Simulation summary

## ZnPt2Sc (space group P4/mmm)
r2SCAN results
cell volume per atom: 15.9 A^3/atom

## Y8AlSi2O16(AsO4) (space group P1)
r2SCAN results
cell volume per atom: 12.8 A^3/atom

## AlLaGe(001) (space group I41md), Al-terminated, with La beneath and, on the other side, Ge-terminated, with La beneath
r2SCAN results
avg. surface energy γs: 1.37 J/m2
tensile surface stress averaged over both faces and all in-plane directions: 1.9 N/m

## CoMoTi2 (space group Fm-3m), vanadium replacing titanium, on 1 of 16 sublattice sites
HSE06 results
substitution energy E_sub: 0.00 eV

## SiAs4S8 (space group I-4)
DD-r2SCANH with spin-orbit coupling results
calculated band gap: 3.52 eV

## Eu(SCN)2 (space group C2/c)
r2SCAN and HSE06 results
highest polar LO phonon frequency: 2107 1/cm

## Y3Au2 on InAlAs2(001)
r2SCAN with HSE06 band edges results
remark: this method failed its lab check
p-type Schottky barrier height: 1.15 eV

## Ti4ZnN3 (space group P63/mmc)
r2SCAN results
elastic tensor component C11: 409 GPa
elastic tensor component C12: 106 GPa
elastic tensor component C13: 115 GPa
elastic tensor component C33: 324 GPa
elastic tensor component C44: 106 GPa

## In5Rh2Ba (space group Immm)
r2SCAN results
average Ba Bader charge: 1.26 e
average Rh Bader charge: -1.03 e
average In Bader charge: 0.16 e

## AgPd8 (space group I4/mmm)
EAM (force field) results
incompressibility: 183 GPa

## ZnK2P2O7 (space group P42/mnm), T/K = 300
r2SCAN results
a-axis lattice thermal conductivity: 1.7 W m-1 K-1
phonon thermal conductivity along b: 1.7 W m-1 K-1
lattice thermal conductivity κl in the c direction: 1.0 W m-1 K-1

## V10NbTa (space group C2/m)
mBEEF results
remark: doubtful: it includes the strain energy of another functional's geometry
formation energy referenced to the P-3m1 phases of NbV5 and TaV5: -0.353 meV/atom